Ba2Ag5LaSe5S [Cm, no. 8] by DFT (PBEsol) (remark: doubtful) -> CBM effective mass 0.55 m0
IrSiTe [P21/c, no. 14] by DFT (PBEsol) (remark: doubtful) -> CBM effective mass 0.77 m0